Calculated properties

## amorphous Si54H46 at 1.951 g/cm³
r2SCAN+rVV10 results
remark: a learned potential made the glass; this method failed its lab check; its conductivities tend to be low
Allen-Feldman thermal conductivity (100 K): 0.317 W/(m K)
Allen-Feldman thermal conductivity (150 K): 0.397 W/(m K)
Allen-Feldman thermal conductivity (200 K): 0.450 W/(m K)
Allen-Feldman thermal conductivity (250 K): 0.488 W/(m K)
Allen-Feldman thermal conductivity (400 K): 0.547 W/(m K)
Allen-Feldman thermal conductivity (500 K): 0.566 W/(m K)

## amorphous In79Mg21 oxide
r2SCAN+rVV10 results
remark: a learned potential made the glass; this method failed its lab check; its conductivities tend to be low
Allen-Feldman thermal conductivity (600 K): 0.915 W/(m K)

## melt-quenched amorphous C₆₇H₃₃ (density 2.518 g/cm³)
r2SCAN+rVV10 results
remark: a learned potential made the glass; the glass is under strong stress; this method failed its lab check; its conductivities tend to be low
Allen-Feldman thermal conductivity (100 K): 0.416 W/(m K)
Allen-Feldman thermal conductivity (150 K): 0.756 W/(m K)
Allen-Feldman thermal conductivity (200 K): 1.09 W/(m K)
Allen-Feldman thermal conductivity (250 K): 1.39 W/(m K)
Allen-Feldman thermal conductivity (400 K): 2.05 W/(m K)
Allen-Feldman thermal conductivity (500 K): 2.32 W/(m K)

## melt-quenched amorphous 67Al₂O₃–33La₂O₃ (mol%)
r2SCAN+rVV10 results
remark: a learned potential made the glass; this method failed its lab check; its conductivities tend to be low
Allen-Feldman thermal conductivity (100 K): 0.411 W/(m K)
Allen-Feldman thermal conductivity (150 K): 0.590 W/(m K)
Allen-Feldman thermal conductivity (200 K): 0.723 W/(m K)
Allen-Feldman thermal conductivity (250 K): 0.818 W/(m K)
Allen-Feldman thermal conductivity (400 K): 0.977 W/(m K)
Allen-Feldman thermal conductivity (500 K): 1.03 W/(m K)

## amorphous Ta82Zr10Si8 oxide
r2SCAN+rVV10 results
remark: a learned potential made the glass; this method failed its lab check; its conductivities tend to be low
Allen-Feldman thermal conductivity (100 K): 0.349 W/(m K)
Allen-Feldman thermal conductivity (150 K): 0.462 W/(m K)
Allen-Feldman thermal conductivity (200 K): 0.542 W/(m K)
Allen-Feldman thermal conductivity (250 K): 0.601 W/(m K)
Allen-Feldman thermal conductivity (400 K): 0.705 W/(m K)
Allen-Feldman thermal conductivity (500 K): 0.741 W/(m K)

## melt-quenched amorphous 65.8SnO₂–20.8In₂O₃–13.4Al₂O₃ (mol%)
r2SCAN+rVV10 results
remark: a learned potential made the glass; this method failed its lab check; its conductivities tend to be low
Allen-Feldman thermal conductivity (600 K): 0.910 W/(m K)

## melt-quenched amorphous 52HfO₂–48BaO (mol%)
r2SCAN+rVV10 results
remark: a learned potential made the glass; this method failed its lab check; its conductivities tend to be low
Allen-Feldman thermal conductivity (100 K): 0.318 W/(m K)
Allen-Feldman thermal conductivity (150 K): 0.403 W/(m K)
Allen-Feldman thermal conductivity (200 K): 0.463 W/(m K)
Allen-Feldman thermal conductivity (250 K): 0.505 W/(m K)
Allen-Feldman thermal conductivity (400 K): 0.569 W/(m K)
Allen-Feldman thermal conductivity (500 K): 0.588 W/(m K)

## amorphous Zr67Ti21Hf12 oxide
r2SCAN+rVV10 results
remark: a learned potential made the glass; this method failed its lab check; its conductivities tend to be low
Allen-Feldman thermal conductivity (100 K): 0.472 W/(m K)
Allen-Feldman thermal conductivity (150 K): 0.684 W/(m K)
Allen-Feldman thermal conductivity (200 K): 0.838 W/(m K)
Allen-Feldman thermal conductivity (250 K): 0.948 W/(m K)
Allen-Feldman thermal conductivity (400 K): 1.12 W/(m K)
Allen-Feldman thermal conductivity (500 K): 1.17 W/(m K)

## amorphous Al78Si17Sr5 oxide
r2SCAN+rVV10 results
remark: a learned potential made the glass; this method failed its lab check; its conductivities tend to be low
Allen-Feldman thermal conductivity (100 K): 0.497 W/(m K)
Allen-Feldman thermal conductivity (150 K): 0.769 W/(m K)
Allen-Feldman thermal conductivity (200 K): 0.976 W/(m K)
Allen-Feldman thermal conductivity (250 K): 1.13 W/(m K)
Allen-Feldman thermal conductivity (400 K): 1.38 W/(m K)
Allen-Feldman thermal conductivity (500 K): 1.47 W/(m K)

## melt-quenched amorphous 74.2TiO₂–25.8La₂O₃ (mol%)
r2SCAN+rVV10 results
remark: a learned potential made the glass; this method failed its lab check; its conductivities tend to be low
Allen-Feldman thermal conductivity (600 K): 0.966 W/(m K)

## melt-quenched amorphous 85.7HfO₂–14.3Al₂O₃ (mol%)
r2SCAN+rVV10 results
remark: a learned potential made the glass; this method failed its lab check; its conductivities tend to be low
Allen-Feldman thermal conductivity (600 K): 0.998 W/(m K)

## melt-quenched amorphous Sb₁₇Sn₅Se₇₈
r2SCAN+rVV10 results
remark: a learned potential made the glass; this method failed its lab check; its conductivities tend to be low
Allen-Feldman thermal conductivity (100 K): 0.128 W/(m K)
Allen-Feldman thermal conductivity (150 K): 0.134 W/(m K)
Allen-Feldman thermal conductivity (200 K): 0.137 W/(m K)
Allen-Feldman thermal conductivity (250 K): 0.138 W/(m K)
Allen-Feldman thermal conductivity (400 K): 0.140 W/(m K)
Allen-Feldman thermal conductivity (500 K): 0.140 W/(m K)

## melt-quenched amorphous As₄₀Ge₁₈Se₄₂
r2SCAN+rVV10 results
remark: a learned potential made the glass; this method failed its lab check; its conductivities tend to be low
Allen-Feldman thermal conductivity (600 K): 0.160 W/(m K)

## melt-quenched amorphous Ge₄₉In₁₉Te₃₂
r2SCAN+rVV10 results
remark: a learned potential made the glass; this method failed its lab check; its conductivities tend to be low
Allen-Feldman thermal conductivity (600 K): 0.197 W/(m K)

## amorphous Zn46In26Si15Ga13 oxide
r2SCAN+rVV10 results
remark: a learned potential made the glass; this method failed its lab check; its conductivities tend to be low
Allen-Feldman thermal conductivity (600 K): 0.789 W/(m K)

## amorphous Al35Hf24Si24Zr17 oxynitride with 9% N
r2SCAN+rVV10 results
remark: a learned potential made the glass; this method failed its lab check; its conductivities tend to be low
Allen-Feldman thermal conductivity (100 K): 0.390 W/(m K)
Allen-Feldman thermal conductivity (150 K): 0.566 W/(m K)
Allen-Feldman thermal conductivity (200 K): 0.698 W/(m K)
Allen-Feldman thermal conductivity (250 K): 0.797 W/(m K)
Allen-Feldman thermal conductivity (400 K): 0.967 W/(m K)
Allen-Feldman thermal conductivity (500 K): 1.02 W/(m K)